First-principles data

Q: What does r2SCAN+rVV10 give for RbAg2HfBr8 (space group P-1, triclinic)?
A: The unit cell volume (Z = 1) is 372.2 Å³ and the volume per atom is 31.02 Å³.

Q: What does DFT-PBEsol give for ordered Hf0.5Zr0.5Se2 (space group P21/m, monoclinic)?
A: The volume of the unit cell (12 atoms) is 318.7 Å³.

Task: estimate the DFT (LDA) result for Zn2InP2 (space group I4/mmm).
Answer: unit cell volume (10 atoms) 184.2 Å³

Q: What does DFT-PBEsol give for Nb3Pd2 (space group I4/mmm)?
A: The unit cell volume (10 atoms) is 161.5 Å³.

Q: What does DFT-r2SCAN give for CuCl (space group P42/ncm)?
A: The volume of the conventional unit cell (Z = 4) is 180.2 Å³.

Task: estimate the r2SCAN+U result for CoFeCrO4 (space group P4122, tetragonal).
Answer: unit cell volume (Z = 4) 296.2 Å³ and volume per atom 10.58 Å³

Q: What does DFT-PBEsol give for LuPt5 (space group P6/mmm)?
A: The unit cell volume (Z = 1) is 105.2 Å³.

Task: estimate the PBEsol+D3(BJ) result for Ga2PAs (space group P3m1, trigonal).
Answer: volume of the unit cell 84.53 Å³ and number of formula units Z 1

Task: estimate the DFT-PBE result for WGa4 (space group Immm, orthorhombic).
Answer: volume of the conventional unit cell 177.3 Å³, number of formula units Z 2 and volume per atom 17.73 Å³

Task: estimate the DFT-PBE result for LaRu3Si2 (space group P6/mmm, hexagonal).
Answer: cell volume 101.9 Å³ and number of atoms in the cell 6

Task: estimate the DFT (LDA) result for Li6VBr8 (space group Fm-3m).
Answer: volume of the unit cell (60 atoms) 1189 Å³

Q: What does DFT-PBE give for cadmoselite (cadmium selenide)?
A: The conventional cell volume is 119.6 Å³ and the number of formula units Z is 2.